DFT results

Crystal & Space group & Case & Functional & Result \\
\hline
monoclinic NaMgBO$_3$ & C2/c & - & r2SCAN & S$_{vib}$(50 K) 3.6 J/(mol K); S$_{vib}$(100 K) 21.0 J/(mol K); S$_{vib}$(200 K) 63.6 J/(mol K); S$_{vib}$(298 K) 99.6 J/(mol K); S$_{vib}$(600 K) 181.8 J/(mol K); S$_{vib}$(1000 K) 251.4 J/(mol K) \\
rhombohedral scandium selenide Sc$_2$Se$_3$ & R-3c & - & r2SCAN & min. optical phonon freq. at Γ (imag. as negative) 84.54 1/cm; mean coefficient of linear thermal expansion at room temperature 8.882 ×10⁻⁶ K⁻¹; heat-capacity-weighted average of the mode Grüneisen parameters at room temperature 1.192; isobaric heat capacity at room temperature 119.05 J/(mol K); entropy at 298.15 K 171.80 J/(mol K) \\
T′-type La$_3$Ni$_2$O$_6$ & - & under biaxial strain of -1.2% in the (001) plane & PBEsol+DMFT & Sommerfeld coefficient 14.49 mJ/(mol K²) \\
monoclinic La$_2$Ni$_2$Ge$_2$C & C2/m & - & r2SCAN & E_above_hull 62 meV per atom; cohesive energy per atom 5.25 eV atom⁻¹; electronic DOS g(E$_F$) 0.61 per eV per atom; γ$_{band}$ 10.15 mJ/(mol K²); D$_{calc}$ 7.02 g/cm3 \\